At the Meep, on r²SCAN level, InHgLu (P6_3mc) (gap: HSE06) shows a reticle-induced offset in best focus between two pitches of 15.7 nm and a dense-line contrast of the mask of 92.5 %.